1. La-Pd-In compound La2Pd2In (space group P4/mbm, no. 127), (201) surface: DFT-r2SCAN (remark: on (201), S next to La, H to La and Pd) r2SCAN energy of H2S fragments coadsorbed on neighboring sites -2.34 eV